Simulation summary

formula & space group & system & functional & remark & result \\
\hline
α-hafnium molybdate & - & native Mo interstitial ($\mathrm{Mo_{i}}$) & hybrid DFT (HSE06) & further charges may be stable & (6+/5+) defect level above the top of the valence band 0.64 eV; (6+/5+) defect level below the bottom of the conduction band 4.03 eV; (5+/4+) defect level above the top of the valence band 1.28 eV; (5+/4+) defect level below the bottom of the conduction band 3.39 eV; (4+/3+) defect level above the top of the valence band 1.93 eV; (4+/3+) defect level below the bottom of the conduction band 2.74 eV \\
Ag1 In1 O8 Se2 & C2/m & at 300 K & DFT (r2SCAN) & - & median phonon group velocity (heat-carrying modes, κ$_{max}$ direction) 1.6 km/s; median relaxation time of heat-carrying phonons along the highest-κ direction 1.6 ps \\